Calculated properties

[r²SCAN] Rb2Li2PuO6 (R-3m): unit cell volume (hexagonal axes, 33 atoms) = 519.4 Å³
[HISS] MnFePt2Ni8 (C2/m, monoclinic): unit cell volume = 310.8 Å³, number of formula units Z = 2, volume per atom = 12.95 Å³
[PET-OMat-S (machine-learned potential)] CoAu2CuGe2 (Immm, orthorhombic): unit cell volume = 189.2 Å³, number of formula units Z = 2
[LDA] MgB2GeO6 (R-3, rhombohedral): unit cell volume (hexagonal axes, 30 atoms) = 256.0 Å³
[r²SCAN] Fe3Co4Ge (P4/nmm): unit-cell volume = 184.3 Å³, number of formula units Z = 2
[r²SCAN] Cd2In3AlO8 (R-3m, rhombohedral): unit cell volume (hexagonal axes) = 545.5 Å³, number of formula units Z = 3
[PET-MAD-S 1.6 (machine-learned potential)] Nb2CN (P3m1, trigonal): unit cell volume = 54.78 Å³, number of formula units Z = 1
[r²SCAN] La4CuAg (P4/mmm, tetragonal): unit-cell volume = 181.5 Å³, number of atoms in the cell = 6, volume per atom = 30.25 Å³
[r²SCAN+rVV10] Ag3InBr2Cl6 (C2/m, monoclinic): volume of the unit cell = 583.7 Å³, number of atoms in the cell = 24
[r²SCAN] Ga2AlInP4 (Cm, monoclinic): unit cell volume = 349.7 Å³, number of atoms in the cell = 16
[r²SCAN] Ca3LaGe4 (Pmm2): conventional cell volume (Z = 1) = 202.0 Å³, volume per atom = 25.25 Å³
[r²SCAN] V2FePt3 (Cmmm, orthorhombic): cell volume V (Z = 2) = 170.8 Å³, volume per atom = 14.23 Å³
[PBE] Hf6In5 (P6_3/mmc, hexagonal): unit cell volume (Z = 2) = 500.9 Å³
[r²SCAN] Sc9Se2 (Cmc2_1, orthorhombic): unit cell volume (88 atoms) = 1952 Å³, volume per atom = 22.18 Å³
[r²SCAN+U] GaCr2O6 (P4_2/mnm, tetragonal): volume of the conventional unit cell = 172.8 Å³, number of atoms in the cell = 18
[r²SCAN] BaScSi (P4/nmm, tetragonal): conventional cell volume = 176.0 Å³, number of formula units Z = 2
[r²SCAN] SrSnO3 (P6_3/mmc, hexagonal): volume of the conventional unit cell = 154.5 Å³, number of atoms in the cell = 10
[r²SCAN] Hf8B16H (P3m1, trigonal): unit cell volume (25 atoms) = 239.5 Å³
[PBEsol] LaSi2 (I4/mmm, tetragonal): unit cell volume (Z = 2) = 146.9 Å³
[PBE] WMoSb2 (P-6m2): cell volume V = 80.10 Å³, number of formula units Z = 1
[r²SCAN] K3PdF6 (P2_1/c, monoclinic): unit cell volume (20 atoms) = 342.0 Å³
[r²SCAN] Zn2Si5O12 (C2, monoclinic): volume of the unit cell (Z = 2) = 503.5 Å³
[r²SCAN] SnSi5 (Imm2, orthorhombic): cell volume V = 266.2 Å³, number of atoms in the cell = 12
[r²SCAN+rVV10] Tb2BeS4 (Pm): volume of the conventional unit cell (Z = 1) = 159.4 Å³
[r²SCAN+rVV10] ZrSn2S6 (C2/m, monoclinic): cell volume V (Z = 2) = 416.7 Å³, volume per atom = 23.15 Å³
[r²SCAN] BaCaS2 (R-3m, rhombohedral): conventional cell volume (hexagonal axes) = 334.7 Å³, number of atoms in the cell = 12, volume per atom = 27.89 Å³
[r²SCAN] Hf3MoC3N (Amm2): unit cell volume (16 atoms) = 186.7 Å³, volume per atom = 11.67 Å³
[vdW-DF2] InAlP2 (I-42d): cell volume V = 394.1 Å³, number of atoms in the cell = 16
[r²SCAN+D4] MoTeSO8 (P3m1): unit cell volume = 141.5 Å³, number of atoms in the cell = 11
[PBEsol] In5N2P2As (I-4m2): unit-cell volume = 429.1 Å³, number of formula units Z = 2
[PET-OMat-S (machine-learned potential)] 211 MAX phase V2AlC: cell volume (Z = 2) = 96.14 Å³
[r²SCAN] Ba3Nb2VO9 (P6_3mc, hexagonal): cell volume V = 419.1 Å³, number of formula units Z = 2